{"formula": "orthorhombic La4NiPt3", "sg": "Pmm2, no. 25", "xc": "r2SCAN", "unscreened plasma frequency [eV]": 4.80, "rms band velocity at the Fermi level [×10⁵ m/s]": 5.42, "ρ0λ product [×10⁻¹⁶ Ω m²]": 12.1, "plasma frequency along the direction where it is lowest [eV]": 3.76, "highest plasma frequency ωp in any direction [eV]": 5.64, "figure of merit ρλ along the optimal transport axis [×10⁻¹⁶ Ω m²]": 8.89}
{"formula": "Rb2YScTe4", "sg": "P2/m", "case": "Rb vacancy, site 1a at 0 0 0", "xc": "r2SCAN+rVV10 with HSE06 band edges", "remark": "further charges may be stable", "(0/−1) thermodynamic transition level above the valence band edge [eV]": 0.10, "(0/−1) thermodynamic transition level below the conduction band edge [eV]": 1.66}
{"formula": "triclinic Nb3S5", "sg": "P1, no. 1", "xc": "r2SCAN with spin–orbit coupling", "remark": "The undoped crystal's own electrons and holes change the coefficient by 10 μV/K or more up to 10²⁰ per cm³ at 300 K, up to 10²⁰ at 600 K and up to 10²¹ at 900 K, and the second set's often at heavier doping and lower temperature too. Those values hang on the overlap, and on giving electrons and holes the same relaxation time. r2SCAN can close a real gap. HSE06 gives these bands no gap", "intrinsic thermopower along the most conductive direction at 300 K [uV/K]": 18, "intrinsic thermopower along the most conductive direction at 600 K [uV/K]": 31, "intrinsic thermopower along the most conductive direction at 900 K [uV/K]": 67, "300 K undoped thermopower along the axis of second-highest σ [uV/K]": -43, "600 K undoped thermopower along the axis of second-highest σ [uV/K]": 1, "900 K undoped thermopower along the axis of second-highest σ [uV/K]": 34}
{"formula": "trigonal BaRhIrO6(0001) surface", "sg": "P312, no. 149", "case": "a half layer of Ba termination above 3 O", "xc": "r2SCAN", "shift of the outer Ba atoms toward the vacuum, relative to the slab midplane [Å]": -0.48}
{"formula": "tetragonal LiBaBi(100) surface", "sg": "P4/nmm, no. 129", "case": "12.4 Å slab", "xc": "HISS", "CBM depth below vacuum [eV]": 1.86}
{"formula": "tetragonal Au5AgGa", "sg": "P4/mmm, no. 123", "xc": "PBEsol", "B0 [GPa]": 140}
{"formula": "tetragonal LaMgCo2Ge2", "sg": "P4mm, no. 99", "xc": "r2SCAN with spin–orbit coupling", "net spin magnetization [T]": 0.20}
{"formula": "triclinic manganese(III) carbonate", "sg": "P1, no. 1", "xc": "r2SCAN+U", "max. atomic-sphere spin moment ms [μ_B]": 3.42}